| formula | symmetry | method | result |
|---|---|---|---|
| Hf3Fe2Ru | P4/mmm | r2SCAN | mean-field ordering temperature 494 K; Weiss temperature 246 K |
| Mg2Mn3O8 | R3m | r²SCAN+U | mean-field ordering temperature 126 K; Weiss temperature 125 K |
| elpasolite cesium sodium iron chloride | - | r²SCAN+U+rVV10 | mean-field ordering temperature 11 K; Weiss temperature -34 K; bandwidth of the spin-wave dispersion 2.3 meV; maximum spin wave speed c_max 1.8 km/s |
| SrCaCuO3 | Imm2 | r2SCAN | mean-field ordering temperature 469 K; Weiss temperature -355 K; bandwidth of the spin-wave dispersion 475 meV; maximum spin wave speed c_max 280 km/s |
| Ca2MnS3 | Pnma | r2SCAN | mean-field ordering temperature 294 K; Weiss temperature -350 K |
| AgVP2S6 | P2/c | r2SCAN | mean-field ordering temperature 397 K; Weiss temperature -389 K; bandwidth of the spin-wave dispersion 116 meV; maximum spin wave speed c_max 52 km/s; lowest magnon propagation speed 3.6 km/s |
| Mn2VCl6 | C2/m | r²SCAN+U+rVV10 | mean-field ordering temperature 36 K; Weiss temperature -29 K |
| Hf6MoFe5 | Cmmm | r2SCAN | mean-field ordering temperature 697 K; Weiss temperature 613 K |
| AgCrHfS4 | P2/m | r2SCAN | mean-field ordering temperature 111 K; bandwidth of the spin-wave dispersion 32 meV; lowest magnon propagation speed 2.2 km/s |
| Na6VH8 | Fm-3m | r2SCAN | mean-field ordering temperature 8.8 K; Weiss temperature -26 K; bandwidth of the spin-wave dispersion 3.0 meV; maximum spin wave speed c_max 2.1 km/s; lowest magnon propagation speed 0.09 km/s |
| NiSeO3 | C2/m | r²SCAN+U+rVV10 | mean-field ordering temperature 58 K; Weiss temperature -55 K; bandwidth of the spin-wave dispersion 16 meV; maximum spin wave speed c_max 8.1 km/s; lowest magnon propagation speed 0.92 km/s |
| CaMnF5 | C2/c | r²SCAN+U | mean-field ordering temperature 84 K; Weiss temperature -82 K; bandwidth of the spin-wave dispersion 11 meV; maximum spin wave speed c_max 6.4 km/s; lowest magnon propagation speed 0.35 km/s |